DFT results

* triclinic Fe4As5O13 (#2): r2SCAN+U unit cell volume (44 atoms) 603.2 Å³
* tetragonal LaZnSi (#119): MACE-MPA-0 (machine-learned potential) unit cell volume (Z = 4) 269.1 Å³
* TaBr4Cl (P-1): HSE06 cell volume V (Z = 2) 478.6 Å³
* orthorhombic W2Se3Te (#44): PET-MAD-S 1.6+D3(BJ) (machine-learned potential) conventional cell volume (24 atoms) 528.6 Å³, volume per atom 22.03 Å³